{"formula": "Li5PtZn2", "sg": "Pbam, no. 55", "xc": "r²SCAN", "volume of the conventional unit cell [Å³]": 236.5, "number of formula units Z": 2}
{"formula": "rock-salt CsCl", "sg": "Fm-3m", "xc": "PBE", "volume of the conventional unit cell (8 atoms) [Å³]": 354.4}
{"formula": "MnP-type ZrTe", "xc": "r²SCAN", "volume of the conventional unit cell [Å³]": 198.3, "number of formula units Z": 4, "volume per atom [Å³]": 24.79}
{"formula": "In3Al2N2As3", "sg": "R3m, no. 160", "xc": "PBEsol", "volume of the conventional unit cell (hexagonal axes) [Å³]": 610.4, "number of formula units Z": 3}
{"formula": "LuHgSn2", "sg": "P4/nmm, no. 129", "xc": "r²SCAN", "volume of the conventional unit cell [Å³]": 192.2, "number of formula units Z": 2}
{"formula": "CdTiS3", "sg": "I-42d, no. 122", "xc": "r²SCAN", "volume of the conventional unit cell [Å³]": 1034, "number of formula units Z": 8}
{"formula": "LiAuZn2Ge", "sg": "I4mm, no. 107", "xc": "PBEsol", "volume of the conventional unit cell (10 atoms) [Å³]": 169.7, "volume per atom [Å³]": 16.97}
{"formula": "Nb3V3Mn2", "sg": "R3m", "xc": "PET-OMat-S (machine-learned potential)", "volume of the conventional unit cell (hexagonal axes, 24 atoms) [Å³]": 348.2}
{"formula": "Rb2PuCl6", "sg": "P-3m1, no. 164", "xc": "PBEsol", "volume of the conventional unit cell [Å³]": 266.6, "number of atoms in the cell": 9}
{"formula": "PtAl", "sg": "P3m1", "xc": "WC", "volume of the conventional unit cell (6 atoms) [Å³]": 91.02, "volume per atom [Å³]": 15.17}
{"formula": "BaCaW2O8", "sg": "I-4, no. 82", "xc": "PET-OMAD-S (machine-learned potential)", "volume of the conventional unit cell (24 atoms) [Å³]": 352.9}
{"formula": "LaRh2Bi3", "sg": "Pmc21", "xc": "r²SCAN", "volume of the conventional unit cell (12 atoms) [Å³]": 292.0}
{"formula": "Ag3Ni2F7", "sg": "I4/mmm, no. 139", "xc": "r²SCAN+U", "volume of the conventional unit cell (24 atoms) [Å³]": 310.6}
{"formula": "Ca2BC2N2(CN)", "sg": "Imm2, no. 44", "xc": "r²SCAN", "volume of the conventional unit cell [Å³]": 261.5, "number of atoms in the cell": 18}
{"formula": "FeSi", "sg": "F-43m", "xc": "r²SCAN", "remark": "doubtful", "volume of the conventional unit cell (Z = 4) [Å³]": 151.5, "volume per atom [Å³]": 18.93}
{"formula": "WC", "sg": "Cmcm, no. 63", "xc": "r²SCAN", "volume of the conventional unit cell [Å³]": 91.02, "number of atoms in the cell": 8, "volume per atom [Å³]": 11.38}
{"formula": "orthorhombic AgNO3", "xc": "r²SCAN", "volume of the conventional unit cell [Å³]": 508.8, "number of formula units Z": 8, "volume per atom [Å³]": 12.72}
{"formula": "Cs2CaS2", "sg": "Ibam, no. 72", "xc": "PBEsol", "volume of the conventional unit cell [Å³]": 729.2, "number of formula units Z": 4}
{"formula": "NaBTeO5", "sg": "Cc, no. 9", "xc": "r²SCAN", "volume of the conventional unit cell [Å³]": 324.5, "number of formula units Z": 4, "volume per atom [Å³]": 10.14}
{"formula": "BeZn2CdTe4", "sg": "P-42m", "xc": "MACE-MPA-0 (machine-learned potential)", "volume of the conventional unit cell (8 atoms) [Å³]": 236.4, "volume per atom [Å³]": 29.55}
{"formula": "L11 NiCu", "xc": "PBEsol", "volume of the conventional unit cell (hexagonal axes) [Å³]": 64.63, "number of formula units Z": 3}
{"formula": "Dy2Se3", "sg": "Pnma, no. 62", "xc": "HSE06+D3", "volume of the conventional unit cell (Z = 4) [Å³]": 461.0, "volume per atom [Å³]": 23.05}
{"formula": "Pb2GeTeSe2", "sg": "P3m1, no. 156", "xc": "r²SCAN+rVV10", "volume of the conventional unit cell (6 atoms) [Å³]": 170.9}
{"formula": "Cs2AgAuBr6", "sg": "I4/mmm", "xc": "r²SCAN", "volume of the conventional unit cell (20 atoms) [Å³]": 687.7, "volume per atom [Å³]": 34.39}